Calculated properties

r²SCAN run on RuMn₃Ca₄Si₄ (P4̄m2) finished: cell volume V (Z = 1) = 242.3 Å³, volume per atom = 20.19 Å³
GGA-PBEsol run on gallium bismide (GaBi) (P4/mmm) finished: cell volume V = 49.75 Å³, number of atoms in the cell = 2
HSE run on ZnBi2O6 (P-31m) finished: cell volume V (Z = 1) = 115.2 Å³
r²SCAN run on PbMgSSe (C2/m) finished: cell volume V (16 atoms) = 374.2 Å³
r²SCAN+rVV10 run on Rb₄GeP₄S₁₂ (C2/c) finished: cell volume V = 2253 Å³, number of formula units Z = 4
r²SCAN run on Sc5As2Se (P4/nmm) finished: cell volume V (16 atoms) = 320.3 Å³
HSEsol run on La2CuZnSi2 (Amm2) finished: cell volume V (12 atoms) = 258.4 Å³
HSE run on Ni₂Pt₇ (P3̄1m) finished: cell volume V (9 atoms) = 131.5 Å³, volume per atom = 14.61 Å³
r²SCAN+rVV10 run on RhPt₃Nb₄ (Pmmm) finished: cell volume V = 126.9 Å³, number of formula units Z = 1
GGA-PBE run on MoCoAl4 (R-3m) finished: cell volume V (hexagonal axes) = 297.4 Å³, number of atoms in the cell = 18
DFT-LDA run on B2 RhAl (Pm-3m) finished: cell volume V (Z = 1) = 25.86 Å³, volume per atom = 12.93 Å³
MEAM (force field) run on L10 NiMn (P4/mmm) finished: cell volume V = 23.39 Å³, number of atoms in the cell = 2, volume per atom = 11.70 Å³
PBE0 run on Ba2CdAs2 (Cmc21) finished: cell volume V = 655.4 Å³, number of atoms in the cell = 20
GGA-PBEsol run on Al₂Ag₂STe₃ (P1) finished: cell volume V = 217.9 Å³, number of formula units Z = 1
r²SCAN run on VCu₂AgSe₄ (P4̄2m) finished: cell volume V (Z = 1) = 191.7 Å³
r²SCAN run on BeFe₂Ge₂ (Pnma) finished: cell volume V (Z = 4) = 247.2 Å³